DFT results

According to r2SCAN+rVV10, I2Pb3S3Sn (P3m1) has a total magnetic moment per formula unit of 0.00 μ_B.

At the r2SCAN+rVV10 level, CsInBr3 (cesium indium bromide) (Fm-3m) shows a total magnetic moment per formula unit of 0.00 μ_B.

According to v2-sregTM, Ta2CrFe (P4/mmm) has a total magnetic moment per formula unit of 0.22 μ_B.

At the r2SCANh level, Mg32SiC15 (Im-3m) shows a total magnetic moment per formula unit of 0.00 μ_B.

According to DFT-r2SCAN, A15 SiV3 (Pm-3n) (remark: the magnetic order is undecided) has a total magnetic moment per formula unit of 0.75 μ_B.

According to r2SCAN+rVV10, VSnAs2 (vanadium tin arsenide) (P21/m) has a total magnetic moment per formula unit of 0.00 μ_B.

At the r2SCAN+rVV10 level, Cs2H (cesium hydride) (Pbcn) (remark: the magnetic order is undecided) shows a total magnetic moment per formula unit of 0.84 μ_B.

According to vdW-DF-C09, SrMnWO6 (strontium manganese tungsten oxide) (P312) has a total magnetic moment per formula unit of 3.00 μ_B.

At the rMS-RPBEl level, intermetallic IrCo2Cu2Al (Imm2) (remark: another spin order may be lower) shows a total magnetic moment per formula unit of 3.75 μ_B.

At the DFT-r2SCAN level, BGd6NTl2 (Fm-3m) shows a total magnetic moment per formula unit of 0.00 μ_B.

According to DFT-HSE06, Ge2O6Si (Ibam) has a total magnetic moment per formula unit of 0.00 μ_B.

According to DFT-r2SCAN, Al4CuH3O8 (P-6m2) has a total magnetic moment per formula unit of 0.00 μ_B.

At the DFT-PBEsol level, VIrSi (vanadium iridium silicide) (P-62m) (remark: another spin order may be lower) shows a total magnetic moment per formula unit of 1.08 μ_B.

At the r2SCAN+rVV10 level, YAg3Se3 (yttrium silver selenide) (R-3) shows a total magnetic moment per formula unit of 0.00 μ_B.

According to r2SCAN+rVV10, TlZnGaS4 (thallium zinc gallium sulfide) (I-4) has a total magnetic moment per formula unit of 0.00 μ_B.

According to r2SCAN+rVV10, CoSb3 (Im-3) has a total magnetic moment per formula unit of 0.00 μ_B.